Calculated properties

compound & space group & system & theory & remark & formation energy with Fermi level in mid gap [eV] \\
\hline
cubic PdRb₂F₆ & Fm3̄m & Ba at the Rb position (BaRb), growth conditions most conducive to defect formation & r2SCAN with HSE06 band edges & further charges may be stable; Its formation energy is below zero at every Fermi level, so either the crystal takes up this defect in bulk, or a competing phase that would limit it isn't listed & -0.54 \\
monoclinic SnCdCu₂Se₃S & Cm & Li at the Cd position (LiCd), growth conditions most conducive to defect formation & r2SCAN with HSE06 band edges & - & 0.31 \\
tetragonal PtSm₂BaO₅ & P4/mbm & H interstitial (Hᵢ), growth conditions most conducive to defect formation & r2SCAN with HSE06 band edges & further charges may be stable & 1.38 \\
tetragonal Zn₂GeSiP₄ & I4̄ & Ge vacancy defect (VGe), growth conditions most conducive to defect formation & r2SCAN with HSE06 band edges & further charges may be stable & 2.57 \\
α-Si₃N₄ & P31c & Sb at the Si position (SbSi), 6c position, (x, y, z) = (0.08, 0.51, 0), growth chemical potentials minimizing the defect's E_form & r2SCAN with HSE06 band edges & - & 4.98 \\
monoclinic Al₂K₃As₃ & P2₁/m & Si at the Al position (SiAl), growth conditions most conducive to defect formation & r2SCAN+rVV10 with HSE06 band edges & - & 0.83 \\
tetragonal Zn₄CdO₅ & I4̄m2 & Al at the Zn position (AlZn), Wyck. 4e, frac. coords 0 0 0.39, defect's lowest-energy growth limit & r2SCAN with HSE06 band edges & further charges may be stable & -1.05 \\
triclinic Al₃GaO₆ & P1̄ & N at the O position (NO), Wyckoff position 2i (0.26, 0.51, 0.0), at the chemical potential limit that most favours the defect & r2SCAN with HSE06 band edges & - & 2.46 \\
tetragonal ZnBaAsF & P4/nmm & F on the As site (FAs), growth conditions most conducive to defect formation & r2SCAN with HSE06 band edges & further charges may be stable & 2.21 \\
rhombohedral Mg₂SeS & R3̄m & Cl at the S position (ClS), growth conditions most conducive to defect formation & r2SCAN with HSE06 band edges & - & -0.39 \\
aragonite (CaCO₃) & - & native O interstitial (Oᵢ), growth conditions most conducive to defect formation & r2SCAN with HSE06 band edges & - & 3.15 \\
TbSF & P4/nmm & interstitial F, in the growth that favours it most & r2SCAN with HSE06 band edges & - & 2.61 \\
monoclinic TaGaSrO₅ & C2/c & N at the O position (NO), Wyckoff position 8f (0.1, 0.2, 0.6), at the chemical potential limit most favorable to the defect & r2SCAN with HSE06 band edges & - & 2.25 \\
ZnAlAsS & R3m & Zn vacancy, in the growth that favours it most & r2SCAN with HSE06 band edges & further charges may be stable & 1.36 \\
C16H12N2O8 & P-1 & O vacancy, site 2i at 0.31 0.17 0.72, in equilibrium with the phases into which the crystal would decompose & r2SCAN+rVV10 with HSE06 band edges & Its formation energy is below zero at every Fermi level, so either the crystal takes up this defect in bulk, or a competing phase that would limit it isn't listed & -0.47 \\
Rh2O3(II)-type Ga₂O₃ & - & Si at the Ga position (SiGa), growth conditions most conducive to defect formation & r2SCAN with HSE06 band edges & - & 0.08 \\
monoclinic BaZn₂As₂O₈ & P2₁/c & Mo at the As position (MoAs), Wyck. 4e, frac. coords 0.45 0.7 0.07, defect's lowest-energy growth limit & r2SCAN with HSE06 band edges & - & -0.02 \\
monoclinic GaZnAgS₃ & Cm & S vacancy defect (VS), lattice site 2a (0.5 0 0.7), growth environment most favourable for its incorporation & r2SCAN with HSE06 band edges & further charges may be stable & 1.45 \\
tetragonal PdLa₂BaO₅ & P4/mbm & N at the O position (NO), 8k position, fractional coordinates 0.36, 0.86, 0.24, growth optimized for forming this defect & r2SCAN with HSE06 band edges & - & 3.07 \\
orthorhombic Mo₃Y₂O₁₂ & Pba2 & Ce at the Y position (CeY), 4c position, (x, y, z) = (0.01, 0.19, 0), growth chemical potentials minimizing the defect's E_form & r2SCAN with HSE06 band edges & - & -0.02 \\
monoclinic AgLa₂P₂O & C2/m & C at the O position (CO), growth conditions most conducive to defect formation & r2SCAN with HSE06 band edges & further charges may be stable & 3.56 \\
AgScP2Se6 & P-31c & P vacancy, in the growth that favours it most & r2SCAN+rVV10 with HSE06 band edges & - & 1.92 \\
AgInTe2 & I-42d & In vacancy, in the growth that favours it most & r2SCAN+rVV10 with HSE06 band edges & further charges may be stable & 1.63 \\
trigonal BaCsB₃O₆ & P321 & B vacancy defect (VB), 6g site at (0.2, 0.58, 0.71), under growth conditions most favorable to the defect & r2SCAN with HSE06 band edges & - & 3.36 \\
27R-SiC & - & H interstitial (Hᵢ), growth conditions most conducive to defect formation & r2SCAN with HSE06 band edges & - & 2.77 \\
Pb2ZrTiO6 & I4mm & O vacancy, site 2a at 0 0 0.45, in the growth that favours it most & r2SCAN with HSE06 band edges & further charges may be stable & 0.42 \\
orthorhombic Al₂Ga₂As₂O₉ & Pbam & Mg at the Al position (MgAl), growth conditions most conducive to defect formation & r2SCAN with HSE06 band edges & further charges may be stable & 0.47 \\
tetragonal CaSr₄O₅ & I4/m & Li at the Ca position (LiCa), growth conditions most conducive to defect formation & r2SCAN with HSE06 band edges & further charges may be stable & 0.06 \\
tetragonal SnO & - & Mg at the Sn position (MgSn), growth conditions most conducive to defect formation & r2SCAN+rVV10 with HSE06 band edges & - & 0.94 \\
orthorhombic Cd₃SeS₂ & Fdd2 & native Se interstitial (Seᵢ), growth conditions most conducive to defect formation & r2SCAN+rVV10 with HSE06 band edges & - & 1.70 \\
2H delafossite CoAgO2 & - & dysprosium atom occupying a silver lattice site, growth conditions giving the lowest defect formation energy & r2SCAN with HSE06 band edges & further charges may be stable & 4.90 \\
cubic BaF2 & Fm-3m & O on F's site, in the growth that favours it most & r2SCAN with HSE06 band edges & - & 1.27 \\